* triclinic PZn [#2]: HSE06 calculated band gap 0.24 eV
* orthorhombic Co5Cu5Y2 [#47]: r2SCAN calculated band gap 0.00 eV
* monoclinic BiSbTe3 [#11]: PBE0-1/3 (remark: doubtful: the k-mesh, or the interpolation on it, may be too coarse) calculated band gap 1.33 eV
* orthorhombic AgCdO4Pb [#74]: HSE06 calculated band gap 0.77 eV
* LiAg4Zn4 [I4/mmm]: HISS calculated band gap 0.00 eV
* tetragonal CaIr2ScTa [#119]: WC calculated band gap 0.00 eV
* La2CdO2S2 [P42/nmc]: r2SCAN calculated band gap 2.91 eV
* rhombohedral Cu2GaPd4Sr [#166]: r2SCAN calculated band gap 0.00 eV
* tetragonal CaF8Na2Pa [#119]: HSE06 calculated band gap 3.19 eV
* cubic K2NaSb [#216]: PBEsol calculated band gap 0.78 eV
* (C4H10O2N)Cl·H2O [P1]: HSE06 calculated band gap 6.61 eV
* monoclinic BaCaN4 [#5]: HSE06 calculated band gap 0.00 eV
* HfSn2O6 [P-31m], -1.2% uniaxial strain along [0001]: PBEsol calculated band gap 2.83 eV
* orthorhombic CoNi5 [#65]: r2SCAN calculated band gap 0.00 eV
* chalcopyrite magnesium germanium diphosphide, +1.5% shear, axes [100] and [001]: SCAN calculated band gap 1.70 eV [experiment: unstrained MgGeP2 (sphalerite, F-43m): band gap = 2.0 eV]
* monoclinic AgAs2Na5S8 [#6]: M06-2X calculated band gap 5.25 eV